Calculated properties

| compound | space group | system | method | computed minimum direct band gap [eV] |
|---|---|---|---|---|
| La$_2$O$_2$Te | P$\bar{3}$m1 | - | LDA | 1.171 |
| KInCl$_3$ | R3 | biaxially strained by -0.5% in the (0001) plane | HSEsol | 3.306 |
| CrO$_2$Cl$_2$ | P2$_1$ | at 1 GPa | HSE06+D3 | 3.567 |
| ZnSnF$_6$ | R$\bar{3}$ | - | r²SCAN+rVV10 | 4.612 |